Computed values

[r2SCAN+rVV10 shifted to the HSE06 gap] AuRbBrCl2 (C2/m, monoclinic): direct-transition absorption onset at α = 10 × 10⁴ cm⁻¹ = 1.32 eV, theoretical maximum power conversion efficiency of a 0.5 μm thick solar cell from direct absorption = 30.0 %
[r2SCAN shifted to the HSE06 gap] elpasolite ScNaRb2F6: direct-transition absorption onset at α = 10 × 10⁴ cm⁻¹ = 9.60 eV, direct absorption coefficient at 589 nm = 0.00 per μm, theoretical maximum power conversion efficiency of a 0.5 μm thick solar cell from direct absorption = 0.0 %
[r2SCAN shifted to the HSE06 gap] RuBaO3 (P3m1, trigonal): direct-transition absorption onset at α = 10 × 10⁴ cm⁻¹ = 1.75 eV, theoretical maximum power conversion efficiency of a 0.5 μm thick solar cell from direct absorption = 22.3 %